HgCdSeTe (Pmm2) by DFT-PBEsol -> unit cell volume 126.0 Å³, number of formula units Z 1
MoTe₂O₇ (P2₁/c) by DFT-r2SCAN -> unit cell volume 618.8 Å³, number of formula units Z 4
Y₅AlN₆ (Cmmm) by r²SCAN+D3(BJ)-ATM -> unit-cell volume 330.4 Å³, number of formula units Z 2
GeBi₂Te₄ (R3̄m) by vdW-DF-C09 -> unit-cell volume (hexagonal axes) 667.2 Å³, number of atoms in the cell 21